Computed values

HSE06 hybrid DFT gives Mg2TiO4 [Imma] an enthalpy of formation of -3.0 eV/atom. As measured, Mg2TiO4 (Fd-3m) has a formation enthalpy of -2164 kJ/mol (298 K). r²SCAN+rVV10 predicts that orthorhombic NaGaI4 [Pmn21] has an enthalpy of formation of -0.8 eV/atom. DFT (PBE) gives monoclinic SnPbSTe [Pm] ((1,1) superlattice) an enthalpy of formation of -0.4 eV/atom. r2SCAN meta-GGA gives UVB4 [Pbam] (no spin) an enthalpy of formation of -0.7 eV/atom. rev-vdW-DF2 predicts that Y4Sc2AlInN8 [P1] (remark: doubtful: it includes the strain energy of another functional's geometry) has an enthalpy of formation of -1.6 eV/atom. DFT (PBE) gives MgZnGe2O6 [Cm] (remark: doubtful: it includes the strain energy of another functional's geometry) an enthalpy of formation of -1.7 eV/atom. r²SCAN+SOC predicts that rhombohedral AgGaSn [R3m] (remark: doubtful: it includes the strain energy of another functional's geometry) has an enthalpy of formation of 0.2 eV/atom. r2SCAN meta-GGA predicts that tetragonal TlCl2 [I41/a] has an enthalpy of formation of -1.0 eV/atom.